Simulation summary

With r²SCAN, we obtain for Mg₄SSe₃ (space group Pmm2) a calculated band-gap energy of 3.33 eV.
With r2SCAN+rVV10, we obtain for amorphous Ge44Si23Te20Se13 (remark: a learned potential made the glass) a harmonic specific heat at 100 K of 0.206 kJ/(kg K), a harmonic specific heat at 150 K of 0.255 kJ/(kg K), a harmonic specific heat at 200 K of 0.283 kJ/(kg K), a harmonic specific heat at 250 K of 0.299 kJ/(kg K), a harmonic specific heat at 300 K of 0.309 kJ/(kg K) and a harmonic specific heat at 400 K of 0.320 kJ/(kg K).
With r²SCAN, we obtain for ZrNb₄ (space group C2/m) a real relative permittivity (n² − k²) at 633 nm of -5.7 and an Im(ε) at 633 nm of 14.
With r²SCAN, we obtain for NaAc₂OsO₆ (space group P2₁/c) a largest on-site spin moment (sphere-integrated) of 1.37 μB and an altermagnetic stabilisation energy, min E_other − min EAM of -0.8 meV per magnetic atom.
Calculations on Ta3AsP6O24 (space group R3) with r²SCAN yield an elastic modulus c11 of 104 GPa, an elastic modulus c12 of 30.1 GPa, an elastic modulus c13 of 38.3 GPa, an elastic modulus c33 of 72.5 GPa, an elastic modulus c44 of 47.4 GPa and an elastic modulus c14 of -11.0 GPa.
Calculations on the (001) face of Y₃Pt (space group Pnma) (Pt-terminated, with Y beneath) with r²SCAN yield an outward relaxation of surface Pt atoms relative to the slab center of -0.71 angstrom.
Calculations on Pt₈Ge (space group I4/mmm) with r²SCAN yield a calculated band-gap energy of 0.00 eV.
Calculations on Mg₂Pt₃O₈ (space group R3̄m) with r²SCAN yield an E_coh (SOC) of 4.56 eV/atom.